{"formula": "CaAuAs", "sg": "P63/mmc", "xc": "r2SCAN + SOC", "remark": "The undoped crystal's own electrons and holes change the coefficient by 10 μV/K or more up to 10²⁰ per cm³ at 300 K, up to 10²⁰ at 600 K and up to 10²⁰ at 900 K, and the second set's often at heavier doping and lower temperature too. Those values hang on the overlap, and on giving electrons and holes the same relaxation time. r2SCAN can close a real gap", "thermopower S (undoped, T = 300 K) [μV/K]": 29, "thermopower S (undoped, T = 600 K) [μV/K]": 17, "thermopower S (undoped, T = 900 K) [μV/K]": 6}